Crystal, Space group, System, Theory, Result, experiment
CaBi2O6, "P-31m, no. 162", -, r2SCAN meta-GGA, electronic permittivity 4.28; ionic permittivity 6.94; refractive index 2.07; birefringence 0.312; reflectance below the gap 0.121; electronic polarisability 16.5 Å³ per formula unit, -
Sc3SiB4, "P-6m2, no. 187", (11-26) face, r2SCAN meta-GGA, surface energy 2.08 J/m2, -
BaY5Bi6, "C2/m, no. 12", -, r2SCAN+rVV10, bulk modulus 53 GPa, -
tetragonal SrRuO3, "I4/mcm, no. 140", -0.5% biaxial strain in the (110) plane, HSE06 hybrid DFT, net moment 0.40 μB/atom, unstrained SrRuO3 (orthorhombic): saturation moment per atom 0.28 μB (low temperature)
Rb2SnCl6 (110)/ZnSe (110) stack, -, -, r2SCAN+rVV10, work of separation 0.11 J/m²; shortest distance across 2.68 Å; interface dipole -0.43 eV, -
La3AgGa, "Cmcm, no. 63", -, r2SCAN meta-GGA, nearest neighbours (La–Ag) 3.21 Å; nearest neighbours (La–Ga) 3.24 Å, -
Sr2NiF7, "P2_1/c, no. 14", -, r2SCAN+U, magnetisation 0.087 T, -
face-centered cubic Ir, -, "substitutional Ta (Ta_{Ir}), 1 in 27", HSE06 hybrid DFT, density of states within about 0.4 eV of the Fermi level 0.621 states/eV per atom, -
KLiPuS3, "Cmcm, no. 63", -, r2SCAN meta-GGA, mean electron mass 6.30 m_e, -
C13H19NO4, P21, -, r2SCAN+rVV10, elastic constant (C11) 24.2 GPa; elastic constant (C12) 10.4 GPa; elastic constant (C13) 9.4 GPa; elastic constant (C22) 25.5 GPa; elastic constant (C23) 8.4 GPa; elastic constant (C33) 40.1 GPa, -
MgHg2O3, "P-3m1, no. 164", on the lattice of MgCd2O3, r2SCAN meta-GGA, mean distance to the nearest neighbour 2.236 Å; mean distance from the Hg site to its 6 nearest neighbours 2.376 Å, -
Sr5CaFe4O12, "Amm2, no. 38", -, r2SCAN+U, density 4.94 g/cm³; energy above competing phases 23 meV/atom, -
HfNb2N, "P4/nmm, no. 129", "+3% biaxial strain in the (001) plane, other dimensions held", PET-MAD-S 1.6 (machine-learned potential), lowest optical phonon at the zone centre (negative if imaginary) 63.64 cm⁻¹, -
Cu5SiAsS7, "P2_1, no. 4", -, r2SCAN meta-GGA, volume 17.8 Å³/atom, -
Th2CoB10, "Pbam, no. 55", -, r2SCAN meta-GGA, states at the Fermi level per eV per atom of its element (Th 6d) 0.22; states at the Fermi level per eV per atom of its element (Th 5f) 0.24; states at the Fermi level per eV per atom of its element (Co 3d) 0.55; states at the Fermi level per eV per atom of its element (B 2p) 0.079, -
TaGeSi, "P4/nmm, no. 129", -, r2SCAN meta-GGA, shear modulus 121 GPa; Young's modulus 294 GPa; Poisson ratio 0.21; density 9.71 g/cm³; hydrostatic bulk modulus 169 GPa; universal anisotropy index 0.50, -